r2SCAN meta-GGA run on WCoP2 (P63/mmc) finished: W 5d projected DOS at the Fermi level (states/eV per W atom) = 0.47, Co 3d projected DOS at the Fermi level (states/eV per Co atom) = 0.85, P 3p projected DOS at the Fermi level (states/eV per P atom) = 0.23
r2SCAN meta-GGA run on Sm2Mn2Fe15 (R-3m, rhombohedral) finished: ΔEf = 0.06 eV per atom